DFT results

At the r2SCAN level, the iridium 4f core state in alpha-VIr [Cmmm] (reference: iridium, in space group 225) shows a binding energy from the Fermi level of 60.55 eV, a binding energy shift of -0.25 eV, an initial state part of the shift of -0.48 eV and a screening part of the shift of 0.22 eV.